PBEsol predicts that Fe5CoPd2Ni2 (space group P4/mmm) (+1% biaxial strain in the (001) plane) has a magnetic moment per atom of 1.74 μB per atom.
HSE06 predicts that S4SiTl4 (space group P2_1/c) has a magnetic moment per atom of 0.00 μB per atom.
r2SCAN predicts that AgF6NaRb2 (space group Fm-3m) has a magnetic moment per atom of 0.00 μB per atom.
r2SCAN predicts that MnNaP (space group P4/nmm) has a magnetic moment per atom of 0.00 μB per atom.
PBEsol predicts that Ta3Mn8Hg (space group P3m1) has a magnetic moment per atom of 0.07 μB per atom.
r2SCAN predicts that LiInO2 (space group R-3m) has a magnetic moment per atom of 0.00 μB per atom.
r2SCAN predicts that CoInSe3Zr (space group Cmcm) has a magnetic moment per atom of 0.00 μB per atom.
r2SCANh gives LaMoO4 (space group C2/c) a magnetic moment per atom of 0.00 μB per atom.
TASK gives CaMnBr6 (space group C2) a magnetic moment per atom of 0.38 μB per atom.
r2SCAN+rVV10 gives La4SnSbO (space group Cmcm) a magnetic moment per atom of 0.29 μB per atom.
r2SCAN gives F6RaSi (space group F-43m) a magnetic moment per atom of 0.00 μB per atom.
HSE06 predicts that CmPd3 (space group Pm-3m) (uniaxial strain ε = +3% along [110]) has a magnetic moment per atom of 0.00 μB per atom.
r2SCAN+U predicts that B2FeInO6 (space group R-3) has a magnetic moment per atom of 0.00 μB per atom.
r2SCAN gives Fe4Si2Zr (space group Pnnm) a magnetic moment per atom of 1.33 μB per atom.
r2SCAN gives Ca2CuO6Rh (space group P2_1/c) a magnetic moment per atom of 0.40 μB per atom.
r2SCAN+rVV10 predicts that ThNCl (space group P4/nmm) has a magnetic moment per atom of 0.00 μB per atom.
r2SCAN predicts that La2O2Sc4Si3 (space group I4/mmm) has a magnetic moment per atom of 0.13 μB per atom.
r2SCAN+U predicts that BaMn2O9P2 (space group C2) has a magnetic moment per atom of 0.57 μB per atom.
r2SCAN gives Gd5O12Y3 (space group I2_12_12_1) a magnetic moment per atom of 0.35 μB per atom.
r2SCAN gives Ba5CaIr4O18 (space group P1) a magnetic moment per atom of 0.00 μB per atom.
r2SCAN gives AsMnS (space group Pmn2_1) a magnetic moment per atom of 0.00 μB per atom.
rSCAN predicts that TaFe2Al (space group Fm-3m) (on the lattice of VFe2Al) has a magnetic moment per atom of 0.00 μB per atom.
HSE06 predicts that Li14Mn2O9 (space group P-3) (under biaxial strain of +1% in the (0001) plane) has a magnetic moment per atom of 0.40 μB per atom.
r2SCAN predicts that Li2ZrN2 (space group P-3m1) has a magnetic moment per atom of 0.00 μB per atom.